First-principles data

[r2SCAN, from the optical spectrum] Mg3Cd2 [P4/mbm]: ħω_p (Drude) = 6.66 eV